{"compound": "Y2TiMoO8", "space_group": "I-4", "method": "r2SCAN shifted to the HSE06 gap", "refractive index at 589 nm (E ⊥ c)": 2.25, "n (E ∥ c, λ = 589 nm)": 2.14}
{"compound": "monoclinic C10H8CuN10", "space_group": "P21/c", "method": "r2SCAN+rVV10", "E_f [eV atom⁻¹]": 0.10}
{"compound": "RbNbMoO6", "space_group": "P3", "method": "r2SCAN", "volume [Å^3/atom]": 16.7}
{"compound": "NiVF6", "space_group": "P-1", "method": "r2SCAN+U", "mean Bader charge on nickel atoms [e]": 1.56, "mean Bader charge on vanadium atoms [e]": 2.46, "mean Bader charge on fluorine atoms [e]": -0.67}
{"compound": "trigonal Ag2ZrF6 (silver zirconium fluoride)", "space_group": "P-31m", "method": "HSE06", "remark": "without LO-TO splitting", "highest phonon wavenumber at q = 0 (without LO–TO splitting) [cm⁻¹]": 581}
{"compound": "tetragonal Tm2Au2In intermetallic", "space_group": "P4/mbm", "method": "r2SCAN, from the optical spectrum", "ωp,intra [eV]": 4.25}
{"compound": "tetragonal YNi2Sn2 intermetallic", "space_group": "P4/nmm", "method": "r2SCAN", "width of the hyperbolic frequency range [eV]": 0.00, "mean imaginary dielectric constant ε₂ due to interband transitions at wavelengths of 800 to 2500 nm": 24}
{"compound": "CrCl3", "space_group": "C2/m", "system": "at 300 K", "method": "r2SCAN+U+rVV10", "phonon thermal conductivity [W/m-K]": 7.9, "kL (no isotope scattering) [W/m-K]": 8.1, "lattice thermal conductivity κL for 100 nm grains [W/m-K]": 5.4, "thermal diffusivity α (lattice only) [mm²/s]": 4.7, "CV/V [MJ/(m³ K)]": 1.67, "heat-capacity-weighted phonon–phonon linewidth in per cent of frequency": 0.81}
{"compound": "tetragonal ScHf4Zn5 intermetallic", "space_group": "P4/mmm", "method": "LDA", "density of states within about 0.4 eV of the Fermi energy [states/eV per atom]": 0.605}
{"compound": "FrCuBr2", "space_group": "P42/m", "method": "r2SCAN+rVV10", "E_f [eV atom⁻¹]": -1.11}
{"compound": "orthorhombic Mg2CuGa8 intermetallic", "space_group": "Cmmm", "system": "Cd-for-Ga substitution (CdGa) (site 1 of 3), site fraction 1/24", "method": "PBEsol", "ΔE_sub [eV]": 0.14}
{"compound": "tetragonal MnCo4Al5 intermetallic", "space_group": "P4/mmm", "system": "neutral Al-site vacancy (VAl), Wyckoff site 2h, x = 0.5, y = 0.5, z = 0.11, aluminum-rich growth", "method": "r2SCAN", "remark": "ends as Co on Al's site beside a vacancy of Co", "defect formation enthalpy ΔHf [eV]": 2.37}
{"compound": "rhombohedral La2PTe", "space_group": "R-3m", "method": "r2SCAN+rVV10", "ε″ (interband, 0.5 eV)": 10, "ε″ (interband, 0.75 eV)": 3.9, "ε″ (interband, 1 eV)": 11, "ε″ (interband, 1.25 eV)": 3.6, "ε″ (interband, 1.5 eV)": 1.8, "ε″ (interband, 2 eV)": 1.6}
{"compound": "ScCoC2", "space_group": "P4/nmm", "method": "r2SCAN", "resistivity ρa at T = 300 K [μΩ·cm]": 14, "resistivity parallel to c at 300 K [μΩ·cm]": 8.4}
{"compound": "tetragonal Sr2SnBiN (strontium tin bismuth nitride)", "space_group": "P4/mmm", "method": "r2SCAN+rVV10", "remark": "metallic, and in good metals electrons carry most of the heat", "B/G ratio": 1.65, "longitudinal sound velocity [km s⁻¹]": 3.88, "sound velocity vT (shear mode) [km s⁻¹]": 2.25, "Debye-averaged speed of sound [km s⁻¹]": 2.49, "θ_Debye [K]": 251, "theoretical minimum κL [W/m-K]": 0.53}
{"compound": "monoclinic Ca2LaAgS4 (calcium lanthanum silver sulfide)", "space_group": "P2/m", "method": "r2SCAN", "electron effective mass mn* (density of states) [m0]": 1.0, "effective DOS Nc (T = 300 K) [per cm³]": 2.7e+19, "splitting between the lowest and second-lowest conduction bands [eV]": 1.46, "effective mass of holes [m0]": 1.4, "hole DOS effective mass [m0]": 4.4, "effective DOS Nv (T = 300 K) [per cm³]": 2.3e+20}
{"compound": "ZrZn5", "space_group": "Cmmm", "method": "PBEsol", "E_f [eV atom⁻¹]": -0.18}
{"compound": "PbHg3S2Te2", "space_group": "Amm2", "method": "HSE06", "electron effective mass [m0]": 0.25}
{"compound": "orthorhombic TaCs3O2S2", "space_group": "Imm2", "system": "under 1 GPa", "method": "PBEsol", "calculated Eg [eV]": 3.22}
{"compound": "orthorhombic GeRuS", "space_group": "Pmn21", "system": "calculated at 600 K", "method": "r2SCAN", "percentage ratio of third-order to harmonic forces under classical thermal sampling": 17, "percentage share of four-phonon interactions in the scattering of heat-conducting phonons": 6, "wave-like tunneling share of κL in percent": 1}
{"compound": "tetragonal PbClF(001)/tetragonal BaTiO3(100) interface", "method": "r2SCAN+rVV10", "work of separation [J m-2]": 0.693, "shortest nearest-neighbour distance across the interface [Å]": 2.61, "dipole potential step across the interface [eV]": -0.550}
{"compound": "Nb2NiP", "space_group": "P21/m", "system": "(10-1) surface, ending in P over Nb", "method": "r2SCAN", "work function Φ [eV]": 4.45}
{"compound": "orthorhombic Mg5Zn6Al intermetallic", "space_group": "Immm", "method": "r2SCAN", "reflectance at 450 nm [%]": 84, "reflectance at 550 nm [%]": 82, "reflectance at 633 nm [%]": 84, "reflectance at 650 nm [%]": 85}
{"compound": "orthorhombic Ba2H2O", "space_group": "Ibam", "method": "HSE06", "calculated Eg [eV]": 3.50}